With r2SCAN, we obtain for Mg5TiPt6 in Immm, orthorhombic an elastic constant (C11) of 218 GPa, an elastic constant (C12) of 114 GPa, an elastic constant (C13) of 106 GPa, an elastic constant (C22) of 190 GPa, an elastic constant (C23) of 124 GPa and an elastic constant (C33) of 219 GPa.
Calculations on Ag2AlF5 in Cmcm, orthorhombic with r2SCAN (remark: elastically unstable) yield an elastic constant (C11) of 117 GPa, an elastic constant (C12) of 63.5 GPa, an elastic constant (C13) of 23.4 GPa, an elastic constant (C22) of 168 GPa, an elastic constant (C23) of 42.2 GPa and an elastic constant (C33) of 90.6 GPa.
With r2SCAN, we obtain for stannic sulfate in P21/c, monoclinic an elastic constant (C46) of 5.2 GPa.
Calculations on Ag2HgSiSe2S2 in C2, monoclinic with r2SCAN yield an elastic constant (C46) of 0.7 GPa.
With r2SCAN, we obtain for Zn2Ge2As3P in C2 an elastic constant (C11) of 134 GPa, an elastic constant (C12) of 51.7 GPa, an elastic constant (C13) of 34.0 GPa, an elastic constant (C22) of 117 GPa, an elastic constant (C23) of 51.6 GPa and an elastic constant (C33) of 134 GPa.
Calculations on Mo3Al2Ge4 in C2 with r2SCAN yield an elastic constant (C11) of 338 GPa, an elastic constant (C12) of 77.8 GPa, an elastic constant (C13) of 94.0 GPa, an elastic constant (C22) of 335 GPa, an elastic constant (C23) of 95.5 GPa and an elastic constant (C33) of 400 GPa.
Calculations on AgCuCdSiTe4 in I-4, tetragonal with r2SCAN+rVV10 yield an elastic constant (C16) of -0.3 GPa.
Calculations on LuNiGa4 in Cmcm, orthorhombic with r2SCAN yield an elastic constant (C44) of 47.9 GPa, an elastic constant (C55) of 71.2 GPa and an elastic constant (C66) of 49.4 GPa.